Computed values

Mn2NiAl2B2 (Cmmm), u: 7.5, j: 0.82, double counting: fixed, bands: r2scan, kelvin: 600 by r2SCAN+DMFT at 600 K with U = 7.5 eV, J = 0.82 eV and a fixed double counting -> resistivity change with the assumed scattering rate scaled by 0.1 61 %